| compound | space group | functional | remark | result |
|---|---|---|---|---|
| 3R-TaSe2 | R3m | r2SCAN+D4 | - | net magnetic moment 0.00 μB per formula unit |
| Ba2GaFeO4F2 | I4/mmm | DFT-PBEsol | another spin order may be lower | total magnetic moment per formula unit 4.32 μB |